Computed values

Q: What does r²SCAN+rVV10 give for a Sn (100)/WTe2 (001) junction?
A: The work of separation W_sep is 0.431 J m⁻², the smallest cross-interface atomic separation is 3.47 Å and the Φ(film) − Φ(substrate) is -0.590 eV.